Computed values

DFT-HSE06 gives interstitial Ta (Taᵢ) in Si₂(CN₂)N₂ [Aea2, No. 41] a transition level above valence band (+1/0) of 2.57 eV, a transition level below conduction band (+1/0) of 3.22 eV, a transition level above valence band (0/-1) of 2.78 eV, a transition level below conduction band (0/-1) of 3.01 eV, a transition level above valence band (-1/-3) of 5.49 eV and a transition level below conduction band (-1/-3) of 0.30 eV.